First-principles data

Cs2U2O5F2 (C2/m, monoclinic) was studied in r2SCAN+U, where its energy above hull equals 37 meV/atom and its density equals 6.33 g/cm³.
Within r2SCAN+rVV10, C6H15Cl3N3P3 (P-1, triclinic) is found to have an energy above hull of 174 meV/atom, a cohesive energy of 3.96 eV/atom and a density of 1.63 g/cm³.
Within r2SCAN meta-GGA, Sr12Zn6Al intermetallic (Im-3, cubic) is found to have an energy above hull of 35 meV/atom, a cohesive energy of 1.91 eV/atom and a density of 3.48 g/cm³.
Within r2SCAN meta-GGA, ordered Cd0.2Zn0.8O (I-4m2, tetragonal) is found to have an energy above hull of 38 meV/atom, a cohesive energy of 3.64 eV/atom and a density of 5.99 g/cm³.
Within r2SCAN+rVV10, RbSbBr6 (C2/c, monoclinic) is found to have an energy above hull of 0.0 meV/atom, a cohesive energy of 2.47 eV/atom, a density of 4.42 g/cm³ and a formation energy with spin-orbit coupling of -0.903 eV/atom.
Tl2VF4 (thallium vanadium fluoride) (I4/mmm, tetragonal) was studied in r2SCAN+U, where its energy above hull equals 31 meV/atom, its density equals 7.42 g/cm³ and its formation energy with spin-orbit coupling equals -2.340 eV/atom.
Na3Cr3MoO8 (sodium chromium molybdenum oxide) (C2/m, monoclinic) was studied in r2SCAN+U, where its energy above hull equals 52 meV/atom and its density equals 4.44 g/cm³.
Within r2SCAN+U, Sr2SmCu2GaO7 (Ima2, orthorhombic) (remark: 4f levels left out) is found to have an energy above hull of 0.0 meV/atom, a density of 6.15 g/cm³ and a net moment without 4f moments of 0.00 μB per formula unit.
Within r2SCAN+U, PbMgCo2F8 (lead magnesium cobalt fluoride) (P2/m, monoclinic) is found to have an energy above hull of 80 meV/atom, a density of 5.23 g/cm³ and a formation energy with spin-orbit coupling of -2.677 eV/atom.
BaBe2AsP (I4mm, tetragonal) was studied in r2SCAN meta-GGA, where its energy above hull equals 4 meV/atom, its cohesive energy equals 3.99 eV/atom and its density equals 4.58 g/cm³.
Ga2AsSe4 (P4/nnc, tetragonal) was studied in r2SCAN+rVV10, where its energy above hull equals 43 meV/atom, its cohesive energy equals 3.33 eV/atom and its density equals 5.06 g/cm³.
K6Ti2O7 (P21/c) was studied in r2SCAN meta-GGA, where its energy above hull equals 3 meV/atom, its cohesive energy equals 4.71 eV/atom and its density equals 2.57 g/cm³.